Simulation summary

Ru3IrSc2As4 in C222, No. 21; SevenNet-0 (machine-learned potential); volume of the conventional unit cell 341.1 Å³; number of formula units Z 2